Simulation summary

When marcasite-type FeSe2 [Pnnm] is calculated with PBE, the magnetic moment is 0.00 μB per formula unit.
We ran r2SCAN on Ca2FeRh3 [R-3m] (remark: not the ground state) and found that its magnetic moment is 0.00 μB per formula unit.